Calculated properties

rhombohedral Sb2Se3 (space group R-3m, #166) by rev-vdW-DF2 => unit cell volume (hexagonal axes) 405.7 Å³, number of atoms in the cell 15
BaGdCl5 (space group C2/c) by r2SCAN+rVV10 => unit cell volume (28 atoms) 716.5 Å³, volume per atom 25.59 Å³
ordered Cd0.5Zn0.5Se (space group R3m, #160) by PET-OMAD-S (machine-learned potential) => unit cell volume (hexagonal axes, 12 atoms) 302.3 Å³, volume per atom 25.19 Å³
Be2Mg2SeTe3 (space group R3m) by DFT (r2SCAN) => unit cell volume (hexagonal axes) 629.4 Å³, number of formula units Z 3, volume per atom 26.22 Å³
BaMg2PtGa (space group P4/mmm) by DFT (r2SCAN) => unit cell volume 127.7 Å³, number of formula units Z 1
Al5CoNi3Pt (space group I4/mmm, #139) by MACE-MPA-0 (machine-learned potential) => unit cell volume 497.2 Å³, number of atoms in the cell 40
AlVC2 (space group P3m1) by DFT (PBE) => unit cell volume 91.23 Å³, number of formula units Z 2
AlCr4 (space group C2/m, #12) by HISS => unit cell volume (Z = 2) 115.4 Å³
MnSiTe3 (space group Cc) by DFT (r2SCAN) => unit cell volume (Z = 4) 624.6 Å³
BaEuSn (space group Pnma, #62) by DFT (r2SCAN) => unit cell volume (12 atoms) 478.0 Å³
ordered Cd0.75Zn0.25Se0.0625S0.9375 (space group R3m, #160) by r2SCANh => unit cell volume (hexagonal axes, 96 atoms) 2297 Å³
CoFe5Rh2 (space group P4/mmm, #123) by DFT (PBEsol) => unit cell volume (Z = 2) 194.1 Å³